{"formula": "Pb2ZrF8", "sg": "Pnma", "xc": "DFT-HSE06", "calculated Eg^dir [eV]": 6.99, "calculated Eg^SOC [eV]": 6.36, "calculated min. direct gap (incl. SOC) [eV]": 6.36}
{"formula": "FeBr2", "sg": "No. 72", "xc": "r²SCAN+U+rVV10", "formation energy per atom [eV per atom]": -0.74, "lab value": "FeBr2 (P-3m1): formation enthalpy = -249.8 kJ/mol (298 K)"}
{"formula": "Ca3Pa2ZrN6", "sg": "No. 12", "xc": "DFT-r2SCAN", "imaginary part of the interband dielectric function at 0.5 eV": 14, "imaginary part of the interband dielectric function at 0.75 eV": 6.2, "imaginary part of the interband dielectric function at 1 eV": 5.9, "imaginary part of the interband dielectric function at 1.25 eV": 6.9, "imaginary part of the interband dielectric function at 1.5 eV": 3.3, "imaginary part of the interband dielectric function at 2 eV": 1.6}
{"formula": "YPt2CuGa", "sg": "I-4m2", "xc": "DFT-r2SCAN", "4s-projected electron count per Ga site in the occupied bands": 1.3, "normalized first moment of the occupied Ga 4s projected density of states about EF [eV]": -6.94, "4p-projected electron count per Ga site in the occupied bands": 2.3, "normalized first moment of the occupied Ga 4p projected density of states about EF [eV]": -3.93}
{"formula": "Pt in place of Ti at the interface of TiC(111) on 4H-SiC(000-1)", "case": "0.76×10¹⁴ per cm²", "xc": "DFT-r2SCAN", "remark": "an idealized interface; this method failed its lab check on Si and Ge", "segregation energy from bulk TiC [eV]": -1.22, "ΔφBn, doped minus clean interface [eV]": 0.30}
{"formula": "HfSe3", "sg": "No. 11", "case": "+1% [100] uniaxial strain", "xc": "HSE06+D3", "calculated Eg^dir [eV]": 1.356, "strain energy per atom [meV per atom]": 0.672, "σ (uniaxial, tension positive) [GPa]": 0.967}
{"formula": "La2Pd6As", "sg": "R-3m", "xc": "DFT-r2SCAN", "4s-projected electron count per As site in the occupied bands": 1.5, "normalized first moment of the occupied As 4s projected density of states about EF [eV]": -12.18, "4p-projected electron count per As site in the occupied bands": 3.6, "normalized first moment of the occupied As 4p projected density of states about EF [eV]": -4.30}
{"formula": "Sc4MnRu3", "sg": "No. 139", "xc": "DFT-r2SCAN", "largest local spin moment inside an integration sphere [Bohr magnetons]": 3.90}